compound	symmetry	functional	result
cesium potassium molybdenum fluoride (Cs₂KMoF₆)	Fm3̄m, No. 225	r²SCAN+U	√⟨u²⟩ per Cartesian component for Cs at 0 K 0.049 Å; √⟨u²⟩ per Cartesian component for K at 0 K 0.054 Å; √⟨u²⟩ per Cartesian component for Mo at 0 K 0.038 Å; √⟨u²⟩ per Cartesian component for F at 0 K 0.081 Å
silver magnesium gallium telluride (AgMg₂GaTe₄)	I4̄2m, No. 121	r²SCAN+rVV10	√⟨u²⟩ per Cartesian component for Ag at 0 K 0.054 Å; √⟨u²⟩ per Cartesian component for Mg at 0 K 0.064 Å; √⟨u²⟩ per Cartesian component for Ga at 0 K 0.047 Å; √⟨u²⟩ per Cartesian component for Te at 0 K 0.043 Å
silver chromium oxide (AgCrO₂)	P2/c, No. 13	r²SCAN+U	√⟨u²⟩ per Cartesian component for Ag at 0 K 0.039 Å; √⟨u²⟩ per Cartesian component for Cr at 0 K 0.036 Å; √⟨u²⟩ per Cartesian component for O at 0 K 0.050 Å
As₂Ba₂CoO₈	P1̄, No. 2	r²SCAN+U	√⟨u²⟩ per Cartesian component for Ba at 0 K 0.039 Å; √⟨u²⟩ per Cartesian component for Co at 0 K 0.044 Å; √⟨u²⟩ per Cartesian component for As at 0 K 0.037 Å; √⟨u²⟩ per Cartesian component for O at 0 K 0.063 Å
AgSeSrTe₂Y	Cmcm, No. 63	r²SCAN+rVV10	√⟨u²⟩ per Cartesian component for Ag at 0 K 0.047 Å; √⟨u²⟩ per Cartesian component for Sr at 0 K 0.048 Å; √⟨u²⟩ per Cartesian component for Y at 0 K 0.042 Å; √⟨u²⟩ per Cartesian component for Te at 0 K 0.039 Å; √⟨u²⟩ per Cartesian component for Se at 0 K 0.043 Å
magnesium nickel oxide (Mg₂NiO₃)	C2/m, No. 12	r²SCAN+U	√⟨u²⟩ per Cartesian component for Mg at 0 K 0.047 Å; √⟨u²⟩ per Cartesian component for Ni at 0 K 0.037 Å; √⟨u²⟩ per Cartesian component for O at 0 K 0.051 Å
barium strontium arsenide (BaSr₂As₄)	Fdd2, No. 43	r²SCAN+rVV10	√⟨u²⟩ per Cartesian component for Ba at 0 K 0.040 Å; √⟨u²⟩ per Cartesian component for Sr at 0 K 0.045 Å; √⟨u²⟩ per Cartesian component for As at 0 K 0.046 Å
ordered Ge₀.₂₅Si₀.₇₅	P4̄m2, No. 115	DFT (r2SCAN)	√⟨u²⟩ per Cartesian component for Ge at 0 K 0.040 Å; √⟨u²⟩ per Cartesian component for Si at 0 K 0.048 Å
CdGaON	Pca21	DFT (r2SCAN)	√⟨u²⟩ per Cartesian component for Cd at 0 K 0.039 Å; √⟨u²⟩ per Cartesian component for Ga at 0 K 0.036 Å; √⟨u²⟩ per Cartesian component for O at 0 K 0.056 Å; √⟨u²⟩ per Cartesian component for N at 0 K 0.050 Å
O₁₄P₅Y	C2/c, No. 15	DFT (r2SCAN)	√⟨u²⟩ per Cartesian component for Y at 0 K 0.036 Å; √⟨u²⟩ per Cartesian component for P at 0 K 0.041 Å; √⟨u²⟩ per Cartesian component for O at 0 K 0.061 Å
beta-Br₃Ti	P6₃/mcm, No. 193	r²SCAN+U+rVV10	√⟨u²⟩ per Cartesian component for Ti at 0 K 0.050 Å; √⟨u²⟩ per Cartesian component for Br at 0 K 0.052 Å
Ti-Al compound TiAl₃	I4/mmm, No. 139	DFT (r2SCAN)	√⟨u²⟩ per Cartesian component for Ti at 0 K 0.039 Å; √⟨u²⟩ per Cartesian component for Al at 0 K 0.050 Å
HoOF	R-3m	DFT (r2SCAN)	√⟨u²⟩ per Cartesian component for Ho at 0 K 0.029 Å; √⟨u²⟩ per Cartesian component for O at 0 K 0.052 Å; √⟨u²⟩ per Cartesian component for F at 0 K 0.058 Å
Zr-Ir-Al compound Zr₆Ir₇Al₁₆	Fm3̄m, No. 225	DFT (r2SCAN)	√⟨u²⟩ per Cartesian component for Zr at 0 K 0.038 Å; √⟨u²⟩ per Cartesian component for Ir at 0 K 0.029 Å; √⟨u²⟩ per Cartesian component for Al at 0 K 0.048 Å
Mg6HfS8	Fm-3m	DFT (r2SCAN)	√⟨u²⟩ per Cartesian component for Mg at 0 K 0.060 Å; √⟨u²⟩ per Cartesian component for Hf at 0 K 0.035 Å; √⟨u²⟩ per Cartesian component for S at 0 K 0.050 Å
Ni2Te3O8	C2/c	r²SCAN+U	√⟨u²⟩ per Cartesian component for Ni at 0 K 0.041 Å; √⟨u²⟩ per Cartesian component for Te at 0 K 0.034 Å; √⟨u²⟩ per Cartesian component for O at 0 K 0.058 Å